Computed values

r2SCAN run on LiBTe2 (I-42d) finished: unit cell volume (Z = 4) = 376.6 Å³
r2SCAN run on Sr4NaB3N6 (Im-3m) finished: unit-cell volume (Z = 2) = 427.8 Å³
PET-OMAD-S (machine-learned potential) run on W4Nb5 (I4/mmm) finished: cell volume = 300.2 Å³, number of atoms in the cell = 18
r²SCAN+rVV10 run on Bi3Se4Br (C2/m) finished: cell volume V = 921.3 Å³, number of atoms in the cell = 32
PBEsol run on Pt5Fe3Mn2 (P4/mmm) (remark: not the ground state) finished: conventional cell volume (Z = 1) = 137.5 Å³, volume per atom = 13.75 Å³
r2SCAN run on FeZr3Sb5 (P-62m) finished: unit cell volume = 407.2 Å³, number of atoms in the cell = 18
PBE run on pyrite-type SiP2 finished: unit-cell volume (12 atoms) = 189.5 Å³
PBEsol run on LaCuAuGa2 (I-4m2) finished: cell volume V (Z = 2) = 192.1 Å³
MACE-MPA-0 (machine-learned potential) run on CdSr2TeO6 (Fm-3m) finished: unit cell volume (40 atoms) = 580.1 Å³
r2SCAN run on Th2SrBaO6 (P21/m) finished: cell volume V = 353.0 Å³, number of formula units Z = 2, volume per atom = 17.65 Å³
r2SCAN run on Lu2CaO4 (Fd-3m) finished: volume of the unit cell (56 atoms) = 837.8 Å³
r2SCAN run on In3Mn5Ca2 (I4/mmm) finished: volume of the conventional unit cell (20 atoms) = 444.0 Å³
HSE06 run on PbSiS2Se2 (C2) finished: cell volume (Z = 2) = 349.9 Å³, volume per atom = 29.16 Å³
r²SCAN+U run on WMnO3F3 (P1) finished: unit-cell volume (Z = 1) = 104.2 Å³, volume per atom = 13.02 Å³
r²SCAN+rVV10 run on NiSi3P4 (I-42m) finished: conventional cell volume (Z = 2) = 275.5 Å³, volume per atom = 17.22 Å³
revPBE+D3 run on Bi2Ba3TeO9 (P-3c1) finished: volume of the unit cell (Z = 2) = 498.9 Å³, volume per atom = 16.63 Å³
PET-MAD-S 1.6 (machine-learned potential) run on InNbO4 (I41md) finished: unit-cell volume = 295.4 Å³, number of atoms in the cell = 24
LDA run on Mg4KAs3 (P4/mmm) finished: volume of the conventional unit cell = 190.9 Å³, number of atoms in the cell = 8
r²SCAN+rVV10 run on Cd2TeF2 (P-3m1) finished: unit-cell volume = 95.15 Å³, number of formula units Z = 1
r²SCAN+rVV10 run on ZnTlNaI4 (P21/m) finished: unit cell volume = 515.1 Å³, number of atoms in the cell = 14
rev-vdW-DF2 run on CuO2 (Cmcm) finished: unit-cell volume (Z = 4) = 112.3 Å³, volume per atom = 9.354 Å³
PBE run on RuTiSrBaO6 (P4mm) finished: unit-cell volume = 126.9 Å³, number of formula units Z = 1
MACE-MPA-0+D3(BJ) (machine-learned potential) run on SnO2 (I-42d) finished: conventional cell volume = 264.4 Å³, number of formula units Z = 4
LDA run on In2CuAg2 (C2/m) finished: volume of the conventional unit cell = 174.8 Å³, number of atoms in the cell = 10
r²SCAN+rVV10 run on CdAsO2Cl (P21/m) finished: conventional cell volume (10 atoms) = 166.0 Å³
HSE06 run on Pt4La4SbAs3 (Imm2) finished: volume of the conventional unit cell = 554.1 Å³, number of formula units Z = 2
PBEsol run on PtNiAl3 (P3m1) finished: cell volume V = 73.71 Å³, number of formula units Z = 1
r²SCAN+rVV10 run on Ca3CdS4 (Pm-3m) finished: unit cell volume (8 atoms) = 177.1 Å³
r2SCAN run on CuCo2InS4 (I-42m) finished: unit cell volume (Z = 2) = 311.8 Å³
PBEsol+D3(BJ) run on ordered SrS0.5Te0.5 (R-3m) finished: cell volume V (hexagonal axes, 12 atoms) = 360.9 Å³
r2SCAN run on ZnPd2Hf (Fm-3m) finished: volume of the conventional unit cell (16 atoms) = 256.2 Å³
r2SCAN run on U2RhC2 (I4/mmm) (remark: doubtful) finished: volume of the conventional unit cell = 152.1 Å³, number of atoms in the cell = 10, volume per atom = 15.21 Å³